Calculated properties

BaEuI2F2 (space group P4mm, tetragonal)
functional: r²SCAN+rVV10
formation energy: -3.13 eV per atom